Task: estimate the r²SCAN result for KSb₂O₄(PO₄) in C2/c, monoclinic.
Answer: principal component of the electric field gradient at the potassium site 2.52 ×10²¹ V/m², asymmetry parameter of the electric field gradient at K 0.70, unsigned quadrupole coupling constant (QCC) of K 3.67 MHz, highest NQR transition frequency for K 1.98 MHz, principal component of the electric field gradient at the phosphorus site 1.12 ×10²¹ V/m² and asymmetry parameter of the electric field gradient at P 0.95

Task: estimate the r²SCAN result for Zr₂AlSi in Amm2, orthorhombic.
Answer: principal component of the electric field gradient at the aluminum site 0.87 ×10²¹ V/m², asymmetry parameter of the electric field gradient at Al 0.41, unsigned quadrupole coupling constant (QCC) of Al 3.08 MHz, highest NQR transition frequency for Al 0.896 MHz, principal component of the electric field gradient at the silicon site -0.64 ×10²¹ V/m² and asymmetry parameter of the electric field gradient at Si 0.10

Q: What does r²SCAN give for Zr₃VSe₆ in R3̄, rhombohedral?
A: The principal component of the electric field gradient at the vanadium site is -0.51 ×10²¹ V/m², the asymmetry parameter of the electric field gradient at V is 0.00, the unsigned quadrupole coupling constant (QCC) of V is 0.639 MHz, the highest NQR transition frequency for V is 0.137 MHz, the principal component of the electric field gradient at the selenium site is -4.57 ×10²¹ V/m² and the asymmetry parameter of the electric field gradient at Se is 0.78.

Q: What does r²SCAN give for Sc₄C₂BiSb in P6̄m2, hexagonal?
A: The principal component of the electric field gradient at the carbon site is 0.47 ×10²¹ V/m², the asymmetry parameter of the electric field gradient at C is 0.00, the principal component of the electric field gradient at the bismuth site is -79.6 ×10²¹ V/m², the asymmetry parameter of the electric field gradient at Bi is 0.00, the unsigned quadrupole coupling constant (QCC) of Bi is 812 MHz and the highest NQR transition frequency for Bi is 135 MHz.

Task: estimate the r2SCAN+rVV10 result for BiInS₃ in Pnma, orthorhombic.
Answer: principal component of the electric field gradient at the bismuth site -23.1 ×10²¹ V/m², asymmetry parameter of the electric field gradient at Bi 0.54, unsigned quadrupole coupling constant (QCC) of Bi 235 MHz, highest NQR transition frequency for Bi 38.3 MHz, principal component of the electric field gradient at the indium site -5.96 ×10²¹ V/m² and asymmetry parameter of the electric field gradient at In 0.76

Q: What does r²SCAN give for Ca2CdTeO6 in P21/c?
A: The principal component of the electric field gradient at the tellurium site is -0.84 ×10²¹ V/m² and the asymmetry parameter of the electric field gradient at Te is 0.53.

Q: What does r2SCAN+rVV10 give for K4LaAc3Te8 in R-3m?
A: The principal component of the electric field gradient at the lanthanum site is 1.46 ×10²¹ V/m², the asymmetry parameter of the electric field gradient at La is 0.00, the unsigned quadrupole coupling constant (QCC) of La is 7.29 MHz, the highest NQR transition frequency for La is 1.56 MHz, the principal component of the electric field gradient at the actinium site is 4.66 ×10²¹ V/m² and the asymmetry parameter of the electric field gradient at Ac is 0.26.

Q: What does r2SCAN+rVV10 give for Rb2AgIrCl6 in Fm-3m?
A: The principal component of the electric field gradient at the rubidium site is 0.00 ×10²¹ V/m², the principal component of the electric field gradient at the silver site is 0.00 ×10²¹ V/m², the principal component of the electric field gradient at the iridium site is 0.00 ×10²¹ V/m², the principal component of the electric field gradient at the chlorine site is 21.8 ×10²¹ V/m², the asymmetry parameter of the electric field gradient at Cl is 0.00 and the unsigned quadrupole coupling constant (QCC) of Cl is 43.1 MHz.

Q: What does r²SCAN give for LaYS₃ in Pnma, orthorhombic?
A: The principal component of the electric field gradient at the lanthanum site is -8.24 ×10²¹ V/m², the asymmetry parameter of the electric field gradient at La is 0.19, the unsigned quadrupole coupling constant (QCC) of La is 41.0 MHz, the highest NQR transition frequency for La is 8.77 MHz, the principal component of the electric field gradient at the yttrium site is 2.91 ×10²¹ V/m² and the asymmetry parameter of the electric field gradient at Y is 0.79.

Task: estimate the r²SCAN result for Gd₃Mg₃CuIn₂ in P6̄2m, hexagonal.
Answer: principal component of the electric field gradient at the gadolinium site -8.98 ×10²¹ V/m², asymmetry parameter of the electric field gradient at Gd 0.86, unsigned quadrupole coupling constant (QCC) of Gd 276 MHz, highest NQR transition frequency for Gd 154 MHz, principal component of the electric field gradient at the magnesium site 0.12 ×10²¹ V/m² and asymmetry parameter of the electric field gradient at Mg 0.39

Q: What does r²SCAN give for TaW₂ in I4/mmm, tetragonal?
A: The principal component of the electric field gradient at the tantalum site is 1.79 ×10²¹ V/m², the asymmetry parameter of the electric field gradient at Ta is 0.00, the unsigned quadrupole coupling constant (QCC) of Ta is 137 MHz, the highest NQR transition frequency for Ta is 29.3 MHz, the principal component of the electric field gradient at the tungsten site is -0.19 ×10²¹ V/m² and the asymmetry parameter of the electric field gradient at W is 0.00.

Task: estimate the r2SCAN+rVV10 result for La4AsTeSe2 in P2/m.
Answer: principal component of the electric field gradient at the arsenic site -0.71 ×10²¹ V/m², asymmetry parameter of the electric field gradient at As 0.87, unsigned quadrupole coupling constant (QCC) of As 5.35 MHz, highest NQR transition frequency for As 3.00 MHz, principal component of the electric field gradient at the tellurium site 1.50 ×10²¹ V/m² and asymmetry parameter of the electric field gradient at Te 0.73

Task: estimate the r²SCAN result for La₂GaSi₃ in Pmm2, orthorhombic.
Answer: principal component of the electric field gradient at the gallium site -2.70 ×10²¹ V/m², asymmetry parameter of the electric field gradient at Ga 0.02, unsigned quadrupole coupling constant (QCC) of Ga 11.2 MHz and highest NQR transition frequency for Ga 5.59 MHz

Q: What does r2SCAN+rVV10 give for AgHg₂InSe₄ in I4̄2m, tetragonal?
A: The principal component of the electric field gradient at the silver site is 2.38 ×10²¹ V/m², the asymmetry parameter of the electric field gradient at Ag is 0.00, the principal component of the electric field gradient at the indium site is 0.11 ×10²¹ V/m², the asymmetry parameter of the electric field gradient at In is 0.00, the unsigned quadrupole coupling constant (QCC) of In is 2.14 MHz and the highest NQR transition frequency for In is 0.356 MHz.

Q: What does r²SCAN give for FeRuRh₆ in P4/mmm, tetragonal?
A: The principal component of the electric field gradient at the iron site is -0.47 ×10²¹ V/m², the asymmetry parameter of the electric field gradient at Fe is 0.00, the principal component of the electric field gradient at the ruthenium site is 2.83 ×10²¹ V/m², the asymmetry parameter of the electric field gradient at Ru is 0.00, the unsigned quadrupole coupling constant (QCC) of Ru is 31.4 MHz and the highest NQR transition frequency for Ru is 9.43 MHz.

Q: What does r²SCAN give for Sr₄SnP in P4/mmm, tetragonal?
A: The principal component of the electric field gradient at the strontium site is -1.95 ×10²¹ V/m², the asymmetry parameter of the electric field gradient at Sr is 0.43, the unsigned quadrupole coupling constant (QCC) of Sr is 14.4 MHz and the highest NQR transition frequency for Sr is 2.36 MHz.

Q: What does r²SCAN give for CrFeAlB2 in Amm2?
A: The principal component of the electric field gradient at the aluminum site is -0.99 ×10²¹ V/m², the asymmetry parameter of the electric field gradient at Al is 0.49, the unsigned quadrupole coupling constant (QCC) of Al is 3.49 MHz and the highest NQR transition frequency for Al is 1.00 MHz.

Task: estimate the r²SCAN result for Zr₅FeRh₂ in Pbam, orthorhombic.
Answer: principal component of the electric field gradient at the iron site 13.8 ×10²¹ V/m², asymmetry parameter of the electric field gradient at Fe 0.43, principal component of the electric field gradient at the rhodium site 3.72 ×10²¹ V/m² and asymmetry parameter of the electric field gradient at Rh 0.02

Task: estimate the r2SCAN+U result for BiMnO(AsO₄) in P1̄, triclinic.
Answer: principal component of the electric field gradient at the bismuth site -76.4 ×10²¹ V/m², asymmetry parameter of the electric field gradient at Bi 0.40, unsigned quadrupole coupling constant (QCC) of Bi 780 MHz, highest NQR transition frequency for Bi 128 MHz, principal component of the electric field gradient at the manganese site 2.60 ×10²¹ V/m² and asymmetry parameter of the electric field gradient at Mn 0.05

Task: estimate the r²SCAN result for In₅S₅Br in Pmn2₁, orthorhombic.
Answer: principal component of the electric field gradient at the bromine site -10.9 ×10²¹ V/m², asymmetry parameter of the electric field gradient at Br 0.13, unsigned quadrupole coupling constant (QCC) of Br 81.2 MHz and highest NQR transition frequency for Br 40.7 MHz

Task: estimate the r²SCAN result for BaCu₂AlS₄ in I222, orthorhombic.
Answer: principal component of the electric field gradient at the sulfur site -7.33 ×10²¹ V/m², asymmetry parameter of the electric field gradient at S 0.74, unsigned quadrupole coupling constant (QCC) of S 12.3 MHz and highest NQR transition frequency for S 6.69 MHz

Task: estimate the r²SCAN result for KNa₃Ag₂As₂ in Pm, monoclinic.
Answer: principal component of the electric field gradient at the potassium site -1.37 ×10²¹ V/m², asymmetry parameter of the electric field gradient at K 0.18, unsigned quadrupole coupling constant (QCC) of K 2.00 MHz, highest NQR transition frequency for K 1.00 MHz, principal component of the electric field gradient at the silver site -19.9 ×10²¹ V/m² and asymmetry parameter of the electric field gradient at Ag 0.34

Task: estimate the r2SCAN+rVV10 result for Rb₃CaCe₂S₆ in C2/m, monoclinic.
Answer: principal component of the electric field gradient at the calcium site 1.12 ×10²¹ V/m², asymmetry parameter of the electric field gradient at Ca 0.10, unsigned quadrupole coupling constant (QCC) of Ca 1.11 MHz and highest NQR transition frequency for Ca 0.237 MHz

Task: estimate the r²SCAN result for HfNiAl₃ in Pnma, orthorhombic.
Answer: principal component of the electric field gradient at the hafnium site 10.9 ×10²¹ V/m², asymmetry parameter of the electric field gradient at Hf 0.07, unsigned quadrupole coupling constant (QCC) of Hf 889 MHz, highest NQR transition frequency for Hf 190 MHz, principal component of the electric field gradient at the nickel site 2.87 ×10²¹ V/m² and asymmetry parameter of the electric field gradient at Ni 0.31

Q: What does r²SCAN give for LiSc₂TaO₆ in R3, rhombohedral?
A: The principal component of the electric field gradient at the lithium site is 0.164 ×10²¹ V/m², the asymmetry parameter of the electric field gradient at Li is 0.00, the unsigned quadrupole coupling constant (QCC) of Li is 0.159 MHz, the highest NQR transition frequency for Li is 0.079 MHz, the principal component of the electric field gradient at the tantalum site is 13.3 ×10²¹ V/m² and the asymmetry parameter of the electric field gradient at Ta is 0.00.

Q: What does r²SCAN give for MgZr3Ir4 in R-3m?
A: The principal component of the electric field gradient at the magnesium site is 0.24 ×10²¹ V/m², the asymmetry parameter of the electric field gradient at Mg is 0.00, the unsigned quadrupole coupling constant (QCC) of Mg is 1.16 MHz and the highest NQR transition frequency for Mg is 0.347 MHz.

Task: estimate the r2SCAN+rVV10 result for WTe₂ in R3m, rhombohedral.
Answer: principal component of the electric field gradient at the tungsten site -19.8 ×10²¹ V/m² and asymmetry parameter of the electric field gradient at W 0.00

Task: estimate the r2SCAN+rVV10 result for C₂H₉ClFeN₃O₃S in P1̄, triclinic.
Answer: principal component of the electric field gradient at the chlorine site 2.29 ×10²¹ V/m², asymmetry parameter of the electric field gradient at Cl 0.63, unsigned quadrupole coupling constant (QCC) of Cl 4.53 MHz and highest NQR transition frequency for Cl 2.41 MHz

Task: estimate the r²SCAN result for La₃PdPt₂Pb₃ in P6̄2m, hexagonal.
Answer: principal component of the electric field gradient at the lead site 21.8 ×10²¹ V/m² and asymmetry parameter of the electric field gradient at Pb 0.63

Task: estimate the r²SCAN result for Na2Rh2GeS6 in C2/m.
Answer: principal component of the electric field gradient at the sodium site -0.36 ×10²¹ V/m², asymmetry parameter of the electric field gradient at Na 0.24, unsigned quadrupole coupling constant (QCC) of Na 0.916 MHz, highest NQR transition frequency for Na 0.462 MHz, principal component of the electric field gradient at the rhodium site 2.48 ×10²¹ V/m² and asymmetry parameter of the electric field gradient at Rh 0.39

Q: What does r²SCAN give for La2Au3Al6 in P-62m?
A: The principal component of the electric field gradient at the lanthanum site is -4.63 ×10²¹ V/m², the asymmetry parameter of the electric field gradient at La is 0.00, the unsigned quadrupole coupling constant (QCC) of La is 23.1 MHz and the highest NQR transition frequency for La is 4.94 MHz.

Q: What does r2SCAN+rVV10 give for BaAu₂Sb₂ in P2₁/m, monoclinic?
A: The principal component of the electric field gradient at the barium site is 1.73 ×10²¹ V/m², the asymmetry parameter of the electric field gradient at Ba is 0.57, the unsigned quadrupole coupling constant (QCC) of Ba is 9.85 MHz and the highest NQR transition frequency for Ba is 5.18 MHz.